{"formula": "CaSnSe2", "sg": "R-3m", "xc": "a calculation of effective masses (r²SCAN on HSE06's structure, without spin-orbit coupling)", "hole effective mass in the lightest direction [m_e]": 0.27, "hole effective mass in the heaviest direction [m_e]": 0.35, "separation ΔE between the top valence band and the next lower band at the hole band edge [eV]": 1.60, "smallest splitting between the lowest and next conduction bands near the conduction band minimum [eV]": 0.93, "smallest separation ΔE_min to the next band for near-edge hole states [eV]": 1.49, "larger of the average electron and hole effective masses in r2SCAN [m_e]": 0.32}
{"formula": "pyrite-type CdS₂", "sg": "Pa3̄", "xc": "PBE0", "computed widest band gap in the vicinity of the Fermi level [eV]": 2.945, "computed occupied-unoccupied gap [eV]": 2.945}